DFT results

Q: What does DFT-PBEsol give for hexagonal CdSe?
A: The cell volume is 113.0 Å³ and the number of atoms in the cell is 4.

Q: What does r2SCAN+rVV10 give for AlSb [F-43m]?
A: The cell volume (8 atoms) is 233.5 Å³ and the volume per atom is 29.19 Å³.